DFT results

Crystal, Space group, Method, Result
Zr3CuZn2, P4/mmm, PBEsol, unit cell volume 104.9 Å³; number of atoms in the cell 6
trigonal C2Si, P3m1, Tersoff (force field), conventional cell volume 54.48 Å³; number of atoms in the cell 6